compound  space group  case  method  remark  result
SrIn2S4  No. 70  substitutional Sn on the In site (Sn_In), Wyckoff position 32h (0.12, 0.25, 0.49)  r2SCAN+rVV10 with HSE06 band edges  -  unpaired-spin count for q = +1 0.00; unpaired-spin count for q = 0 1; unpaired-spin count for q = -1 0.00
Bi2TeSe2  R3m  holes  r2SCAN + spin-orbit coupling  The undoped crystal's own electrons and holes change the coefficient by 10 μV/K or more up to 10¹⁸ per cm³ at 300 K, up to 10¹⁹ at 600 K and up to 10²⁰ at 900 K, and the second set's often at heavier doping and lower temperature too. Those values, of which some even have their sign reversed, hang on the gap, and on giving electrons and holes the same relaxation time. r2SCAN usually makes a gap too narrow. HSE06 gives these bands a gap of 0.05 eV  Seebeck coefficient at 900 K and a carrier concentration of 1e+20 cm⁻³ 219 μV/K; Seebeck coefficient at 900 K and a carrier concentration of 1e+21 cm⁻³ 135 μV/K
CaSn  No. 63  -  r²SCAN  -  Ca a-axis RMS displacement at 298 K 0.110 Å; r.m.s. amplitude of vibration of calcium parallel to the b axis at 298 K 0.109 Å; root mean square atomic displacement (Ca, ∥ c, 298 K) 0.113 Å; Sn a-axis RMS displacement at 298 K 0.112 Å; r.m.s. amplitude of vibration of tin parallel to the b axis at 298 K 0.105 Å; root mean square atomic displacement (Sn, ∥ c, 298 K) 0.098 Å
NaCu3S2  No. 164  -  PET-OMAD-S (machine-learned potential)  -  mean atomic volume 20.1 Å³ per atom
LiInGeSe4  No. 82  -  MS2  doubtful: it includes the strain energy of another functional's geometry  ΔHf -0.65 eV per atom
W2ReO9  No. 65  substitutional Ta on the W site (Ta_W), 1 in every 4 substituted  optB88-vdW  -  density of states N(E) averaged over approximately EF ± 0.4 eV 0.079 states/eV per atom
Na7Y2(P3O10)(P2O7)2  No. 13  -  r²SCAN  -  mean Na Bader volume 9.2 Å^3; mean Y Bader volume 12.2 Å^3; mean P Bader volume 2.8 Å^3; mean O Bader volume 17.1 Å^3
YCr2MoO6  No. 146  -  r2SCAN+U  -  ΔHf -2.61 eV per atom